Computed values

When Ba2Rh2Zn (space group R-3m) is calculated with r2SCAN meta-GGA, the volume of the conventional unit cell (hexagonal axes, 15 atoms) is 497.1 Å³.